Ni2AgSn2 (P3m1, #156); SevenNet-l3i5 (machine-learned potential); unit-cell volume: 86.98 Å³; number of formula units Z: 1
Ti4MoRh3 (P4/mmm); DFT-PBEsol; unit-cell volume: 117.0 Å³; number of formula units Z: 1; volume per atom: 14.63 Å³